Calculated properties

Ca<sub>3</sub>N<sub>4</sub> (calcium nitride) (C2/m); r²SCAN; absorptive part of the interband relative permittivity at 0.5 eV: 30; absorptive part of the interband relative permittivity at 0.75 eV: 24; absorptive part of the interband relative permittivity at 1 eV: 20; absorptive part of the interband relative permittivity at 1.25 eV: 15; absorptive part of the interband relative permittivity at 1.5 eV: 9.4; absorptive part of the interband relative permittivity at 2 eV: 2.0
La-Pd-Sn compound LaPd<sub>4</sub>Sn<sub>2</sub> (P4<sub>2</sub>/mnm), (100) facet, 8.0 Å thick film; WC; workfunction: 3.67 eV
Fr2SnS4 (C2/m); r2SCAN+rVV10; cell volume per atom: 35.0 Å^3/atom
Pd<sub>3</sub>Au<sub>2</sub>Sb<sub>2</sub> (palladium gold antimonide) (C2/m); r²SCAN; G-modulus: 12.5 GPa; elastic modulus (E): 36.3 GPa; Poisson's ratio: 0.45; crystal density: 12.5 g/cc; bulk modulus (K): 118 GPa; universal anisotropy index A^U: 19
Mg2Si2As3P (C2), (30-1) surface, ending in As over Mg2Si2AsP, from the bulk band edges; r²SCAN; surface electron affinity (EA): 3.99 eV
scandium niobate (ScNbO<sub>4</sub>) (I4<sub>1</sub>/amd); SCAN; m<sub>h</sub>* (harmonic average over directions): 1.372 mₑ
orthorhombic V<sub>6</sub>Si<sub>5</sub> (110)/palmierite-type Sr<sub>3</sub>V<sub>2</sub>O<sub>8</sub> (01-12) interface; r2SCAN+rVV10; minimum interfacial distance: 1.84 Å; interfacial dipole: 2.15 eV
Sc-Zr-W compound ScZrW<sub>4</sub> (F-43m); r²SCAN; G-modulus: 81.2 GPa; elastic modulus (E): 216 GPa; Poisson's ratio: 0.33; crystal density: 13.1 g/cc; bulk modulus (K): 207 GPa; universal anisotropy index A^U: 0.14
FePt5Ga2 (Cmmm); r²SCAN; mean Bader effective charge Q<sub>B</sub> of Fe: 0.90 e; mean Bader effective charge Q<sub>B</sub> of Pt: -0.54 e; mean Bader effective charge Q<sub>B</sub> of Ga: 0.91 e
Sc-Mg-Ga compound Sc<sub>3</sub>Mg<sub>2</sub>Ga<sub>4</sub> (C2/m); r²SCAN; average QTAIM atomic volume of Sc: 13.5 Å³; average QTAIM atomic volume of Mg: 6.8 Å³; average QTAIM atomic volume of Ga: 29.1 Å³
MnCoB2 (Pmn21); r2SCAN+SOC; Co orbital moment for magnetization along the c axis: 0.025 μ_B
Ag-Zn-Al compound Ag<sub>4</sub>Zn<sub>2</sub>Al<sub>5</sub> (C2/m); r²SCAN; cell volume per atom: 16.5 Å^3/atom
W-Ru-Ni compound WRuNi<sub>2</sub> (I4/mmm); GGA-PBEsol; elastic Debye temperature θ<sub>D</sub>: 437.3 K
zinc perrhenate (ZnRe<sub>2</sub>O<sub>8</sub>) (P-3m1); HSE06 with spin-orbit coupling where it matters, averaged at 300 K, over all directions; direction-averaged hole mass from HSE06: 3.75 mₑ
Ti-Co-Ni compound Ti<sub>6</sub>Co<sub>2</sub>Ni (Fmmm); r²SCAN; cell volume per atom: 14.4 Å^3/atom
Sr<sub>6</sub>ZrO<sub>8</sub> (strontium zirconium oxide) (Fm-3m); r²SCAN; specific heat capacity at 300 K: 0.441 J g⁻¹ K⁻¹
SrAl<sub>2</sub>H<sub>2</sub> (strontium aluminum hydride) (P-3m1); r2SCAN+SOC (remark: The undoped crystal's own electrons and holes change the coefficient by 10 μV/K or more up to 10²⁰ per cm³ at 300 K, up to 10²⁰ at 600 K and up to 10²⁰ at 900 K, and the second set's often at heavier doping and lower temperature too. Those values, of which some even have their sign reversed, hang on the overlap, and on giving electrons and holes the same relaxation time. r2SCAN can close a real gap. HSE06 gives these bands no gap); electrical conductivity per relaxation time σ/τ of the undoped material at 300 K: 40 ×10¹⁸ per Ω m s; electrical conductivity per relaxation time σ/τ of the undoped material at 600 K: 42 ×10¹⁸ per Ω m s; electrical conductivity per relaxation time σ/τ of the undoped material at 900 K: 46 ×10¹⁸ per Ω m s
Tl<sub>3</sub>OCl (P6<sub>3</sub>/mmc); r2SCAN+rVV10; theoretical minimum vertical gap between the valence and conduction bands: 1.62 eV; theoretical E<sub>gap</sub> with SO coupling: 1.39 eV
Y-Fe-Au compound Y<sub>2</sub>FeAu (P4/mmm); r²SCAN; hyperbolic window width: 0.00 eV; average interband ε₂ between 800 and 2500 nm: 38
W-Ru compound WRu<sub>7</sub> (P-6m2); r²SCAN; σ<sub>abs</sub>/V for a small spherical nanoparticle in water at λ = 400–700 nm: 6.5 μm²/μm³; σ<sub>abs</sub>/V for a small spherical nanoparticle in water at λ = 700–1350 nm: 2.7 μm²/μm³
AgVOF<sub>4</sub> (P2<sub>1</sub>/c); r²SCAN; incompressibility: 27 GPa
B4 magnesium selenide, Si at the Se position, 1-in-36 replacement; r2SCAN0; net spin magnetic moment per cell: 2 μ_B; largest atomic spin magnetic moment: 0.437 μ_B
Rb<sub>2</sub>Li<sub>2</sub>PaSe<sub>4</sub> (rubidium lithium protactinium selenide) (C2/m); r2SCAN+rVV10; abs(m<sub>spin</sub>) on Pa (SOC): 0.90 μ_B
Co-Cu-Ag compound Co<sub>4</sub>CuAg (P4/mmm), 1/1 superlattice; EAM (force field); incompressibility: 141 GPa